Calculated properties

- MoTi [#221]: PBE magnetic moment 0.00 μB/formula unit
- CoMoO₆V [#113]: r2SCAN net magnetic moment 4.00 μB/formula unit
- Mo2Pb9S4 [P-3m1]: r²SCAN+rVV10 magnetic moment per formula unit 0.00 μB
- BrClHg₂ [#107]: r²SCAN+rVV10 total spin moment per formula unit 0.00 μB
- beta-AlNaO₂: r2SCAN total magnetic moment 0.00 μB/formula unit
- Al₃₃Au₁₀Ga₂N₃₅ [#156]: r2SCAN net magnetic moment 0.00 μB/formula unit
- rutile VO2 [P42/mnm]: LDA total spin moment 0.72 μB/formula unit
- CrO₄Sc [#141]: HSE06 magnetic moment per formula unit 1.00 μB